We ran r2SCAN+rVV10 on PbSnTeSe (R3m) and found that its modulus of elasticity in shear is 26 GPa and its elastic modulus (E) is 66 GPa. When Ta8WRe3Au12 (Pm) is calculated with DFT-r2SCAN, the modulus of elasticity in shear is 47 GPa and the elastic modulus (E) is 131 GPa. When Ba4 Ca1 Te5 (R-3m, #166) is calculated with r2SCAN+rVV10, the modulus of elasticity in shear is 19.5 GPa, the elastic modulus (E) is 49.0 GPa, the Poisson's ratio (μ) is 0.26, the calculated density is 5.00 g/cm3, the bulk modulus under hydrostatic loading is 33.9 GPa and the universal elastic anisotropy index is 1.3. We ran DFT-r2SCAN on Mg1 Sc1 Sn2 (P4/mmm, #123) and found that its modulus of elasticity in shear is 15.2 GPa, its elastic modulus (E) is 42.4 GPa, its Poisson's ratio (μ) is 0.39, its calculated density is 5.61 g/cm3, its bulk modulus under hydrostatic loading is 64.2 GPa and its universal elastic anisotropy index is 3.7.